Pb3CdSn3Te7 (P1), Cd_Te (q = 0) center (site 4 of 7), 28-atom host supercell, chemical potentials taken from the elemental phases; r2SCAN; formation energy 2.14 eV
Fr2CsCuF6 (Fm-3m); HSE06 (remark: doubtful); mean electron effective mass 2.15 m_e
Pd3B (P6322); r2SCAN; net magnetic moment 0.00 μB/atom
KGe2VCl8 (P-1); r2SCAN+U+rVV10; mean Bader basin volume (K) 22.6 Å³; mean Bader basin volume (Ge) 18.6 Å³; mean Bader basin volume (V) 9.2 Å³; mean Bader basin volume (Cl) 29.4 Å³
K4U5O15(TeO3)2 (P-1); phonons at Γ and the response to a field (r2SCAN); polar phonon's effective energy 36 meV
Hf3Ni12Sn (P4/mmm); r2SCAN; states at the Fermi level 0.10 per eV per atom
CdZnSi2As4 (I-4), (100) surface, outermost layer As, subsurface As and CdZnSi2, from the bulk band edges; r2SCAN; surface ionization energy 5.13 eV
BaSrAs2 (P-62m); r2SCAN+rVV10; vibrational free energy (50 K) 20 meV/atom; vibrational free energy (100 K) 14 meV/atom; vibrational free energy (200 K) -12 meV/atom; vibrational free energy (298 K) -51 meV/atom; vibrational free energy (600 K) -212 meV/atom; vibrational free energy (1000 K) -486 meV/atom